Computed values

formula  space group  method  result
La2ScAg  P4mm  r2SCAN  electron occupation of the 5d subshell per lanthanum atom 2.4; band center ε_5d − EF of occupied La states -1.03 eV; electron occupation of the 4f subshell per lanthanum atom 0.1; band center ε_4f − EF of occupied La states -0.68 eV; electron occupation of the 3d subshell per scandium atom 1.7; band center ε_3d − EF of occupied Sc states -1.08 eV
tetragonal RuRhSn4  I4/mcm, #140  r2SCAN  electron occupation of the 5p subshell per tin atom 2.5; band center ε_5p − EF of occupied Sn states -3.69 eV
orthorhombic Li3GaGeO5  Pna21, #33  r2SCAN  electron occupation of the 4s subshell per gallium atom 0.5; barycentre of the filled part of the Ga 4s band referenced to the valence band edge Ev -5.47 eV; electron occupation of the 4p subshell per gallium atom 0.8; barycentre of the filled part of the Ga 4p band referenced to the valence band edge Ev -3.30 eV; electron occupation of the 4s subshell per germanium atom 0.6; barycentre of the filled part of the Ge 4s band referenced to the valence band edge Ev -6.79 eV
rhombohedral Y2MgZn16  R3m, #160  r2SCAN  electron occupation of the 4d subshell per yttrium atom 3.0; band center ε_4d − EF of occupied Y states -2.08 eV; electron occupation of the 3d subshell per zinc atom 10; band center ε_3d − EF of occupied Zn states -7.78 eV
rhombohedral PdPt3Sb8  R-3, #148  r2SCAN  electron occupation of the 5p subshell per antimony atom 3.3; band center ε_5p − EF of occupied Sb states -3.30 eV
Sr3Ac2UP6  C2/m  r2SCAN+rVV10  electron occupation of the 6d subshell per actinium atom 2.0; electron occupation of the 5f subshell per actinium atom 0.4; barycentre of the filled part of the Ac 5f band referenced to the valence band edge Ev -2.28 eV; electron occupation of the 6d subshell per uranium atom 3.0; electron occupation of the 5f subshell per uranium atom 2.7; barycentre of the filled part of the U 5f band referenced to the valence band edge Ev -0.65 eV
ferroelectric RbH2AsO4  -  r2SCAN  electron occupation of the 4p subshell per rubidium atom 6.0; barycentre of the filled part of the Rb 4p band referenced to the valence band edge Ev -7.82 eV; electron occupation of the 1s subshell per hydrogen atom 0.4; barycentre of the filled part of the H 1s band referenced to the valence band edge Ev -6.26 eV; electron occupation of the 4s subshell per arsenic atom 0.6; barycentre of the filled part of the As 4s band referenced to the valence band edge Ev -8.27 eV
CaCu2GaS4  I-42m  r2SCAN  electron occupation of the 3d subshell per copper atom 9.6; band center ε_3d − EF of occupied Cu states -2.43 eV; electron occupation of the 4s subshell per gallium atom 1.0; band center ε_4s − EF of occupied Ga states -8.65 eV; electron occupation of the 4p subshell per gallium atom 1.8; electron occupation of the 3p subshell per sulfur atom 4.9